Calculated properties

Calculations on Sn3Y7C2 in I4/mmm with r2SCAN yield a CIE L* of 73, a redness (a*) of 1, a colour coordinate b* of 5 and a C* (CIELAB color) of 5.
Calculations on Pd2AgRb3F9 in P-3m1 with HSE06 yield a calculated Eg of 0.00 eV.